First-principles data

Ni3GaTe2 (P63/mmc, no. 194) by phonons alone in r2SCAN, at 300 K -> electron MFP at 300 K from r²SCAN 7.1 nm
Nd2Ta3Si4 (P21/c, no. 14) by phonons alone in r2SCAN, at 300 K -> electron MFP at 300 K from r²SCAN 4.2 nm
Y4AsTe3 (Cmmm, no. 65) by phonons alone in r2SCAN, at 300 K -> electron MFP at 300 K from r²SCAN 6.2 nm
HoAlB4 (Cmmm) by phonons alone in r2SCAN, at 300 K -> electron MFP at 300 K from r²SCAN 24.1 nm